formula  symmetry  system  theory  remark  result
SnSiCS  -  ultrathin sheet, two layers, turned 180°, Sn over Sn  HSE03  doubtful: the gap is so narrow that the bands may be crossed or inverted  theoretical band gap 0.05 eV
bismuth tellurochloride (BiTeCl)  Pnma  -  r2SCAN+rVV10  -  V/N 30.3 Å³/atom
BaAuGa  Pnma  -  r²SCAN  -  V/N 25.9 Å³/atom
YFeCo2Ni2  Cmmm  -  r²SCAN  -  E_f -0.15 eV per atom